Computed values

r2SCAN with HSE06 band edges gives crystalline AgW/amorphous Al2O3 (remark: a learned potential made the glass; doubtful) an EF − Ev at the interface of 4.257 eV.
r2SCAN with HSE06 band edges gives RuTi on amorphous HfO2 (remark: a learned potential made the glass; doubtful) an EF − Ev at the interface of 4.019 eV.